Simulation summary

We ran r²SCAN on rhombohedral K<sub>6</sub>IrF<sub>12</sub> in R-3, rhombohedral and found that its ΔE<sub>hull</sub> is 68 meV atom⁻¹, its atomisation energy per atom is 3.59 eV/atom, its density of states at the Fermi energy is 0.79 per eV per atom, its unrenormalised electronic heat capacity coefficient is 35.5 mJ/(mol K²), its calculated density is 2.74 g/cm³ and its binding energy per atom relative to free atoms (SOC included) is 3.55 eV/atom. We ran r²SCAN on tetragonal Cu<sub>2</sub>SbSe<sub>4</sub> in P-42m, tetragonal and found that its ΔE<sub>hull</sub> is 65 meV atom⁻¹, its atomisation energy per atom is 3.07 eV/atom, its density of states at the Fermi energy is 0.84 per eV per atom, its unrenormalised electronic heat capacity coefficient is 13.86 mJ/(mol K²), its calculated density is 5.54 g/cm³ and its spin-orbit-corrected formation energy per atom is -0.153 eV/atom. When orthorhombic V<sub>2</sub>Ni<sub>2</sub>Ga in Cmmm, orthorhombic is calculated with r²SCAN, the ΔE<sub>hull</sub> is 54 meV atom⁻¹, the atomisation energy per atom is 4.53 eV/atom, the density of states at the Fermi energy is 0.64 per eV per atom, the unrenormalised electronic heat capacity coefficient is 7.55 mJ/(mol K²) and the calculated density is 7.80 g/cm³. When tetragonal Ba<sub>2</sub>Pd<sub>3</sub>AgGa<sub>4</sub> in P-4m2, tetragonal is calculated with r²SCAN, the ΔE<sub>hull</sub> is 53 meV atom⁻¹, the atomisation energy per atom is 3.65 eV/atom, the density of states at the Fermi energy is 0.54 per eV per atom, the unrenormalised electronic heat capacity coefficient is 12.7 mJ/(mol K²) and the calculated density is 7.49 g/cm³. We ran r²SCAN on monoclinic K<sub>3</sub>Cu<sub>8</sub>S<sub>6</sub> in C2/m, monoclinic and found that its ΔE<sub>hull</sub> is 16 meV atom⁻¹, its atomisation energy per atom is 3.64 eV/atom, its density of states at the Fermi energy is 0.34 per eV per atom, its unrenormalised electronic heat capacity coefficient is 13.6 mJ/(mol K²) and its calculated density is 4.36 g/cm³. As measured, K3Cu8S6 (C2/m) has a density of 4.24 g/cm³ (monoclinic, X-ray density). We ran r²SCAN on tetragonal Y<sub>5</sub>IrS<sub>4</sub> in I4/mmm, tetragonal and found that its ΔE<sub>hull</sub> is 44 meV atom⁻¹, its atomisation energy per atom is 5.91 eV/atom, its density of states at the Fermi energy is 0.44 per eV per atom, its unrenormalised electronic heat capacity coefficient is 10.3 mJ/(mol K²), its calculated density is 5.82 g/cm³ and its spin-orbit-corrected formation energy per atom is -1.948 eV/atom. When cubic SrRh<sub>4</sub>Sb<sub>12</sub> in Im-3, cubic is calculated with r²SCAN, the ΔE<sub>hull</sub> is 38 meV atom⁻¹, the atomisation energy per atom is 3.68 eV/atom, the density of states at the Fermi energy is 0.49 per eV per atom, the unrenormalised electronic heat capacity coefficient is 19.7 mJ/(mol K²), the calculated density is 7.84 g/cm³ and the spin-orbit-corrected formation energy per atom is -0.496 eV/atom. We ran r²SCAN on ScZr2Ag in Pmma and found that its ΔE<sub>hull</sub> is 44 meV atom⁻¹, its atomisation energy per atom is 4.66 eV/atom, its density of states at the Fermi energy is 0.78 per eV per atom, its unrenormalised electronic heat capacity coefficient is 7.36 mJ/(mol K²) and its calculated density is 6.38 g/cm³. We ran r²SCAN on Ir3GeB in P21/m and found that its ΔE<sub>hull</sub> is 99 meV atom⁻¹, its atomisation energy per atom is 6.44 eV/atom, its density of states at the Fermi energy is 0.35 per eV per atom, its unrenormalised electronic heat capacity coefficient is 4.10 mJ/(mol K²), its calculated density is 16.77 g/cm³ and its spin-orbit-corrected formation energy per atom is -0.135 eV/atom. When monoclinic Na<sub>3</sub>Ni<sub>2</sub>PtO<sub>6</sub> in C2/m, monoclinic is calculated with r²SCAN+U, the ΔE<sub>hull</sub> is 0.0 meV atom⁻¹, the density of states at the Fermi energy is 0.55 per eV per atom, the unrenormalised electronic heat capacity coefficient is 15.6 mJ/(mol K²), the calculated density is 6.29 g/cm³ and the spin-orbit-corrected formation energy per atom is -1.392 eV/atom. We ran r²SCAN on monoclinic RhIr in C2/m, monoclinic and found that its ΔE<sub>hull</sub> is 62 meV atom⁻¹, its atomisation energy per atom is 6.25 eV/atom, its density of states at the Fermi energy is 1.27 per eV per atom, its unrenormalised electronic heat capacity coefficient is 5.98 mJ/(mol K²), its calculated density is 17.5 g/cm³ and its spin-orbit-corrected formation energy per atom is 0.022 eV/atom. When CaY3Au2 in Pmc21 is calculated with r²SCAN, the ΔE<sub>hull</sub> is 14 meV atom⁻¹, the atomisation energy per atom is 4.23 eV/atom, the density of states at the Fermi energy is 0.85 per eV per atom, the unrenormalised electronic heat capacity coefficient is 12.06 mJ/(mol K²), the calculated density is 7.21 g/cm³ and the spin-orbit-corrected formation energy per atom is -0.714 eV/atom. We ran r²SCAN on tetragonal Sc<sub>3</sub>RuRh<sub>2</sub> in P4/mmm, tetragonal and found that its ΔE<sub>hull</sub> is 1 meV atom⁻¹, its atomisation energy per atom is 5.81 eV/atom, its density of states at the Fermi energy is 0.38 per eV per atom, its unrenormalised electronic heat capacity coefficient is 5.40 mJ/(mol K²) and its calculated density is 7.44 g/cm³. When tetragonal Nb<sub>2</sub>MoSi<sub>2</sub> in P4/mbm, tetragonal is calculated with r²SCAN, the ΔE<sub>hull</sub> is 36 meV atom⁻¹, the atomisation energy per atom is 6.16 eV/atom, the density of states at the Fermi energy is 0.54 per eV per atom, the unrenormalised electronic heat capacity coefficient is 6.35 mJ/(mol K²) and the calculated density is 7.32 g/cm³. We ran r²SCAN on tetragonal Ca<sub>2</sub>PdGa<sub>3</sub>Al<sub>4</sub> in P-4m2, tetragonal and found that its ΔE<sub>hull</sub> is 78 meV atom⁻¹, its atomisation energy per atom is 3.61 eV/atom, its density of states at the Fermi energy is 0.27 per eV per atom, its unrenormalised electronic heat capacity coefficient is 6.5 mJ/(mol K²) and its calculated density is 4.30 g/cm³. When body-centered cubic rubidium (Rb) is calculated with r²SCAN, the ΔE<sub>hull</sub> is 0.0 meV atom⁻¹, the atomisation energy per atom is 0.75 eV/atom, the density of states at the Fermi energy is 0.84 per eV per atom, the unrenormalised electronic heat capacity coefficient is 1.98 mJ/(mol K²) and the calculated density is 1.50 g/cm³. In experiments on Rb (Im-3m), the cohesive energy is 82 kJ/mol (sublimation energy), the Sommerfeld coefficient is 2.41 mJ/(mol K²) (low-temperature calorimetry) and the density is 1532 kg/m³ (bcc, 293 K). When tetragonal La<sub>2</sub>RuPt<sub>3</sub>Al<sub>4</sub> in P-4m2, tetragonal is calculated with r²SCAN, the ΔE<sub>hull</sub> is 28 meV atom⁻¹, the atomisation energy per atom is 5.64 eV/atom, the density of states at the Fermi energy is 0.58 per eV per atom, the unrenormalised electronic heat capacity coefficient is 13.6 mJ/(mol K²), the calculated density is 9.24 g/cm³ and the spin-orbit-corrected formation energy per atom is -1.076 eV/atom. When tetragonal Pd<sub>2</sub>CuZn in P4/mmm, tetragonal is calculated with r²SCAN, the ΔE<sub>hull</sub> is 15 meV atom⁻¹, the atomisation energy per atom is 3.80 eV/atom, the density of states at the Fermi energy is 0.18 per eV per atom, the unrenormalised electronic heat capacity coefficient is 1.68 mJ/(mol K²) and the calculated density is 10.5 g/cm³. We ran r²SCAN on tetragonal Ti<sub>3</sub>Mo<sub>2</sub>Au in P4/mmm, tetragonal and found that its ΔE<sub>hull</sub> is 43 meV atom⁻¹, its atomisation energy per atom is 5.05 eV/atom, its density of states at the Fermi energy is 0.92 per eV per atom, its unrenormalised electronic heat capacity coefficient is 12.96 mJ/(mol K²), its calculated density is 9.15 g/cm³ and its spin-orbit-corrected formation energy per atom is -0.270 eV/atom. When hexagonal Hf<sub>5</sub>Ge<sub>3</sub> in P6<sub>3</sub>/mcm, hexagonal is calculated with r²SCAN, the ΔE<sub>hull</sub> is 8 meV atom⁻¹, the atomisation energy per atom is 6.17 eV/atom, the density of states at the Fermi energy is 0.37 per eV per atom, the unrenormalised electronic heat capacity coefficient is 6.96 mJ/(mol K²), the calculated density is 12.15 g/cm³ and the spin-orbit-corrected formation energy per atom is -0.737 eV/atom. We ran r²SCAN on tetragonal Eu<sub>2</sub>VO<sub>4</sub>(SO<sub>4</sub>) in I-4m2, tetragonal and found that its ΔE<sub>hull</sub> is 0.0 meV atom⁻¹, its atomisation energy per atom is 5.62 eV/atom, its density of states at the Fermi energy is 0.89 per eV per atom, its unrenormalised electronic heat capacity coefficient is 25.3 mJ/(mol K²) and its calculated density is 5.09 g/cm³. When tetragonal Hf<sub>3</sub>Al<sub>2</sub> in P4<sub>2</sub>/mnm, tetragonal is calculated with r²SCAN, the ΔE<sub>hull</sub> is 37 meV atom⁻¹, the atomisation energy per atom is 5.63 eV/atom, the density of states at the Fermi energy is 0.92 per eV per atom, the unrenormalised electronic heat capacity coefficient is 10.90 mJ/(mol K²), the calculated density is 10 g/cm³ and the spin-orbit-corrected formation energy per atom is -0.382 eV/atom. In the lab, it shows a density of 9.941 g/cm³ (X-ray). We ran r²SCAN on Mg6PtAu in R-3m and found that its ΔE<sub>hull</sub> is 87 meV atom⁻¹, its atomisation energy per atom is 2.86 eV/atom, its density of states at the Fermi energy is 0.27 per eV per atom, its unrenormalised electronic heat capacity coefficient is 5.20 mJ/(mol K²), its calculated density is 6.22 g/cm³ and its spin-orbit-corrected formation energy per atom is -0.440 eV/atom. We ran r²SCAN on monoclinic barium iridate (BaIrO3) in C2/c, monoclinic and found that its ΔE<sub>hull</sub> is 36 meV atom⁻¹, its atomisation energy per atom is 5.33 eV/atom, its density of states at the Fermi energy is 0.40 per eV per atom, its unrenormalised electronic heat capacity coefficient is 4.65 mJ/(mol K²), its calculated density is 9.15 g/cm³ and its spin-orbit-corrected formation energy per atom is -1.820 eV/atom. Experiment gives BaIrO3 (C2/c) a density of 9.17 g/cm³ (6H, crystallographic density). Experiment gives BaIrO3 (3C) a Sommerfeld coefficient of 6.85 mJ/(mol K²) (low-temperature specific heat).